| Formula | Symmetry | System | Method | Remark | Result |
|---|---|---|---|---|---|
| Ag2F6Te | P4_2/mnm, no. 136 | free holes | HSE06 + spin-orbit coupling | - | (S²σ/τ)_max at T = 300 K 14 ×10¹⁰ W/(m K² s); (S²σ/τ)_max at T = 600 K 26 ×10¹⁰ W/(m K² s); (S²σ/τ)_max at T = 900 K 37 ×10¹⁰ W/(m K² s) |
| chalcopyrite AlCuS2 | - | free holes | r2SCAN + spin-orbit coupling | - | maximum power factor divided by relaxation time at 300 K with a Seebeck coefficient magnitude of at least 100 μV/K 12 ×10¹⁰ W/(m K² s) |
| OSn | Pmn2_1, no. 31 | free holes | HSE06 + spin-orbit coupling | - | (S²σ/τ)_max at T = 300 K 9.3 ×10¹⁰ W/(m K² s); (S²σ/τ)_max at T = 600 K 23 ×10¹⁰ W/(m K² s); (S²σ/τ)_max at T = 900 K 43 ×10¹⁰ W/(m K² s) |
| BaMgSnSb2 | Cmc21 | electrons | r2SCAN + spin-orbit coupling | The undoped crystal's own electrons and holes change the coefficient by 10 μV/K or more up to 10²⁰ per cm³ at 300 K, up to 10²⁰ at 600 K and up to 10²⁰ at 900 K, and the second set's often at heavier doping and lower temperature too. Those values hang on the overlap, and on giving electrons and holes the same relaxation time. r2SCAN can close a real gap. HSE06 gives these bands no gap | (S²σ/τ)_max at T = 300 K 1.9 ×10¹⁰ W/(m K² s); (S²σ/τ)_max at T = 600 K 6.5 ×10¹⁰ W/(m K² s); (S²σ/τ)_max at T = 900 K 13 ×10¹⁰ W/(m K² s) |
| AlIn2P3 | I-4m2, no. 119 | free holes | r2SCAN + spin-orbit coupling | - | maximum power factor divided by relaxation time at 300 K with a Seebeck coefficient magnitude of at least 100 μV/K 9.0 ×10¹⁰ W/(m K² s); maximum power factor divided by relaxation time at 600 K with a Seebeck coefficient magnitude of at least 100 μV/K 37 ×10¹⁰ W/(m K² s) |
| AsLuPd | P-62m, no. 189 | free carriers (electrons) | r2SCAN + spin-orbit coupling | The undoped crystal's own electrons and holes change the coefficient by 10 μV/K or more up to 10²⁰ per cm³ at 300 K, up to 10²¹ at 600 K and up to 10²¹ at 900 K, and the second set's often at heavier doping and lower temperature too. Those values hang on the overlap, and on giving electrons and holes the same relaxation time. r2SCAN can close a real gap. HSE06 gives these bands no gap | (S²σ/τ)_max at T = 300 K 2.7 ×10¹⁰ W/(m K² s); (S²σ/τ)_max at T = 600 K 10 ×10¹⁰ W/(m K² s); (S²σ/τ)_max at T = 900 K 14 ×10¹⁰ W/(m K² s) |
| AgIrS2 | P21/m | holes | HSE06 + spin-orbit coupling | - | (S²σ/τ)_max at T = 300 K 22 ×10¹⁰ W/(m K² s); (S²σ/τ)_max at T = 600 K 42 ×10¹⁰ W/(m K² s); (S²σ/τ)_max at T = 900 K 63 ×10¹⁰ W/(m K² s) |
| BiCuSe3Sr | P2_1/m, no. 11 | free carriers (electrons) | r2SCAN + spin-orbit coupling | The undoped crystal's own electrons and holes change the coefficient by 10 μV/K or more up to 10¹⁹ per cm³ at 600 K and up to 10²⁰ at 900 K, and the second set's often at heavier doping and lower temperature too. Those values hang on the gap, and on giving electrons and holes the same relaxation time. r2SCAN usually makes a gap too narrow. HSE06 gives these bands a gap of 0.93 eV | (S²σ/τ)_max at T = 300 K 6.5 ×10¹⁰ W/(m K² s); (S²σ/τ)_max at T = 600 K 11 ×10¹⁰ W/(m K² s); (S²σ/τ)_max at T = 900 K 14 ×10¹⁰ W/(m K² s) |
| KNaO4S | P3m1, no. 156 | free carriers (electrons) | r2SCAN + spin-orbit coupling | - | (S²σ/τ)_max at T = 300 K 3.1 ×10¹⁰ W/(m K² s); (S²σ/τ)_max at T = 600 K 8.6 ×10¹⁰ W/(m K² s); (S²σ/τ)_max at T = 900 K 15 ×10¹⁰ W/(m K² s) |
| Ge7Ir3 | Im-3m, no. 229 | free holes | HSE06 + spin-orbit coupling | - | (S²σ/τ)_max at T = 300 K 8.0 ×10¹⁰ W/(m K² s); (S²σ/τ)_max at T = 600 K 17 ×10¹⁰ W/(m K² s); (S²σ/τ)_max at T = 900 K 21 ×10¹⁰ W/(m K² s) |
| GeO6SrW | P312, no. 149 | free holes | HSE06 + spin-orbit coupling | - | (S²σ/τ)_max at T = 300 K 22 ×10¹⁰ W/(m K² s); (S²σ/τ)_max at T = 600 K 28 ×10¹⁰ W/(m K² s); (S²σ/τ)_max at T = 900 K 28 ×10¹⁰ W/(m K² s) |
| BiSb3Te3S3 | Cm | electrons | HSE06 + spin-orbit coupling | - | (S²σ/τ)_max at T = 300 K 3.5 ×10¹⁰ W/(m K² s); (S²σ/τ)_max at T = 600 K 13 ×10¹⁰ W/(m K² s); (S²σ/τ)_max at T = 900 K 25 ×10¹⁰ W/(m K² s) |